1. In2SbTe (P4/mmm): r²SCAN+rVV10 hyperbolic bandwidth 0.00 eV, chroma in the L*a*b* color space 3, perceptual lightness L* 83, CIELAB red–green component -3, CIELAB b* -1, minimum ħω_p over polarizations 5.85 eV
2. zvyagintsevite (Pd3Pb): DFT-r2SCAN hyperbolic bandwidth 0.00 eV, chroma in the L*a*b* color space 3, perceptual lightness L* 86, CIELAB red–green component 0.00, CIELAB b* 3, minimum ħω_p over polarizations 1.81 eV